Simulation summary

At the r²SCAN level, CoPt7 (space group Fm-3m) shows an unscreened Drude plasma energy of 7.09 eV, a plasmonic quality factor −ε1/ε2 at 633 nm of 0.90, a solar-weighted absorptance of an optically thick sample of 23 %, a visible transmittance T_vis at a film thickness of 10 nm of 18 % and an average imaginary part of the interband relative permittivity (800–2500 nm) of 52. At the r²SCAN+U shifted to the HSE06 gap level, MnZnF4 (space group Cc, No. 9) shows a refractive index at 589 nm for light polarized along b of 1.54, a refractive index at 589 nm nearly normal to the ab plane of 1.54 and a n (λ = 589 nm, E at 8° to a) of 1.55. According to r²SCAN, BiGeSbO6 (space group P-31c) has a mean force-constant self-term for Bi of 140 N/m, a mean force-constant self-term for Ge of 410 N/m, a mean force-constant self-term for Sb of 605 N/m and a mean force-constant self-term for O of 226 N/m. At the PBEsol with spin–orbit coupling level, Sn2Rh2La (space group P4/nmm, No. 129) shows a Tc using a Morel–Anderson pseudopotential μ* of 0.10 of 2.4 K and a Tc using a Morel–Anderson pseudopotential μ* of 0.16 of 1.1 K.